DFT results

crystal	symmetry	theory	result
GaN	P63/mmc	SCAN	unit cell volume (4 atoms) 38.43 Å³
LuInTa2O8	P2	DFT-r2SCAN	unit cell volume 147.3 Å³; number of atoms in the cell 12